DFT results

- YMn9Si2 (I41/amd): r2SCAN average volume of yttrium atoms by Bader partitioning 15.9 Å3, average volume of manganese atoms by Bader partitioning 14.3 Å3, average volume of silicon atoms by Bader partitioning 17.6 Å3